{"formula": "triclinic Fe(C₃H₆O)₂(SCN)₂", "sg": "P1̄, #2", "xc": "r2SCAN+rVV10", "energy above hull [meV/atom]": 219, "cohesive energy [eV/atom]": 4.53, "density [g/cm³]": 1.61}
{"formula": "BaAg(SeO3)2", "sg": "C2/c", "xc": "r²SCAN", "energy above hull [meV/atom]": 105, "cohesive energy [eV/atom]": 3.96, "density [g/cm³]": 5.27}
{"formula": "Tl2HgPuSe4", "sg": "P2/m", "xc": "r2SCAN+rVV10", "energy above hull [meV/atom]": 59, "cohesive energy [eV/atom]": 3.30, "density [g/cm³]": 8.69, "formation energy with spin-orbit coupling [eV/atom]": -0.762}
{"formula": "cubic MoCoRa₂O₆", "sg": "Fm3̄m, #225", "xc": "r2SCAN+U", "energy above hull [meV/atom]": 0.0, "density [g/cm³]": 8.39, "formation energy with spin-orbit coupling [eV/atom]": -2.402}
{"formula": "Ag3VSeS3", "sg": "R3m", "xc": "r2SCAN+rVV10", "energy above hull [meV/atom]": 81, "cohesive energy [eV/atom]": 3.69, "density [g/cm³]": 4.32}
{"formula": "Na6MgBr8", "sg": "Fm-3m", "xc": "r2SCAN+rVV10", "energy above hull [meV/atom]": 4, "cohesive energy [eV/atom]": 3.14, "density [g/cm³]": 3.31}
{"formula": "NH4Gd(C2O4)2·H2O", "sg": "P2/c", "xc": "r2SCAN+rVV10", "energy above hull [meV/atom]": 41, "cohesive energy [eV/atom]": 5.19, "density [g/cm³]": 2.82}
{"formula": "rhombohedral Ca₂TlLiCl₆", "sg": "R3, #146", "xc": "r2SCAN+rVV10", "energy above hull [meV/atom]": 55, "cohesive energy [eV/atom]": 3.94, "density [g/cm³]": 3.14, "formation energy with spin-orbit coupling [eV/atom]": -2.291}
{"formula": "monoclinic NpTl₂NaS₄", "sg": "P2/m, #10", "xc": "r2SCAN+rVV10", "energy above hull [meV/atom]": 75, "cohesive energy [eV/atom]": 3.99, "density [g/cm³]": 6.53, "formation energy with spin-orbit coupling [eV/atom]": -1.079}
{"formula": "rhombohedral PuHCl₂", "sg": "R3m, #160", "xc": "r2SCAN+rVV10", "energy above hull [meV/atom]": 0.0, "cohesive energy [eV/atom]": 4.05, "density [g/cm³]": 6.27, "formation energy with spin-orbit coupling [eV/atom]": -1.868}
{"formula": "SrAl2O4", "sg": "Ama2", "xc": "r²SCAN", "energy above hull [meV/atom]": 15, "cohesive energy [eV/atom]": 6.21, "density [g/cm³]": 3.54}
{"formula": "triclinic Ni₆O₇", "sg": "P1̄, #2", "xc": "r2SCAN+U", "energy above hull [meV/atom]": 56, "density [g/cm³]": 6.22}
{"formula": "trigonal SnNpHgCl₆", "sg": "P312, #149", "xc": "r2SCAN+rVV10", "energy above hull [meV/atom]": 173, "cohesive energy [eV/atom]": 3.41, "density [g/cm³]": 3.90, "formation energy with spin-orbit coupling [eV/atom]": -1.505}
{"formula": "orthorhombic ZnBa₂AsP", "sg": "Pmmn, #59", "xc": "r2SCAN+rVV10", "energy above hull [meV/atom]": 33, "cohesive energy [eV/atom]": 3.66, "density [g/cm³]": 5.02}
{"formula": "monoclinic UAg₃Ba₂S₆", "sg": "C2/m, #12", "xc": "r2SCAN+rVV10", "energy above hull [meV/atom]": 39, "cohesive energy [eV/atom]": 4.54, "density [g/cm³]": 5.90, "formation energy with spin-orbit coupling [eV/atom]": -1.345}
{"formula": "cubic AmGdRa₂O₆", "sg": "Fm3̄m, #225", "xc": "r²SCAN", "energy above hull [meV/atom]": 0.0, "cohesive energy [eV/atom]": 5.73, "density [g/cm³]": 9.23, "formation energy with spin-orbit coupling [eV/atom]": -3.158}
{"formula": "monoclinic W₂ZnO₆", "sg": "Cc, #9", "xc": "r2SCAN+U", "energy above hull [meV/atom]": 105, "density [g/cm³]": 8.24}
{"formula": "Ra2CuCl6", "sg": "P21/c", "xc": "r2SCAN+rVV10", "energy above hull [meV/atom]": 13, "cohesive energy [eV/atom]": 3.94, "density [g/cm³]": 4.65, "formation energy with spin-orbit coupling [eV/atom]": -2.233}
{"formula": "tetragonal TiRb₂I₂Cl₄", "sg": "I4/mmm, #139", "xc": "r2SCAN+rVV10", "energy above hull [meV/atom]": 18, "cohesive energy [eV/atom]": 3.50, "density [g/cm³]": 3.59, "formation energy with spin-orbit coupling [eV/atom]": -1.858}
{"formula": "tetragonal CdMgK₂As₂", "sg": "P4̄m2, #115", "xc": "r2SCAN+rVV10", "energy above hull [meV/atom]": 0.0, "cohesive energy [eV/atom]": 2.56, "density [g/cm³]": 3.80}
{"formula": "tetragonal K₂AsOF₅", "sg": "I4mm, #107", "xc": "r²SCAN", "energy above hull [meV/atom]": 4, "cohesive energy [eV/atom]": 3.85, "density [g/cm³]": 3.17}
{"formula": "monoclinic InAc₂K₃S₆", "sg": "C2/m, #12", "xc": "r2SCAN+rVV10", "energy above hull [meV/atom]": 60, "cohesive energy [eV/atom]": 4.42, "density [g/cm³]": 4.27, "formation energy with spin-orbit coupling [eV/atom]": -1.787}
{"formula": "orthorhombic AlNd₃S₆", "sg": "Cmc2₁, #36", "xc": "r2SCAN+rVV10", "remark": "4f levels left out", "energy above hull [meV/atom]": 16, "density [g/cm³]": 4.40}
{"formula": "monoclinic Fe₂TlLiBr₈", "sg": "C2/m, #12", "xc": "r2SCAN+U+rVV10", "energy above hull [meV/atom]": 42, "density [g/cm³]": 4.25, "formation energy with spin-orbit coupling [eV/atom]": -0.841}